Within r²SCAN, C15b MgCu4Sn is found to have a Fermi-level density of states of 0.14 per eV per atom. Within r²SCAN, Na3UNp2N6 (C2/m) is found to have a minimum U–N interatomic distance of 2.19 Å, a minimum Np–N interatomic distance of 2.27 Å and a minimum Na–N interatomic distance of 2.65 Å. Within r2SCAN+rVV10, AlNOF4 (Pc, No. 7) is found to have a magnetic moment per atom of 0.00 μB per atom. Within r2SCAN+rVV10, Cmcm TlI(010) on Pnma BaI2(101), fit 2 is found to have a work of interfacial separation of 0.352 J/m^2, a closest atomic contact across the interface of 3.26 Å and an interface dipole Δ of -0.251 eV.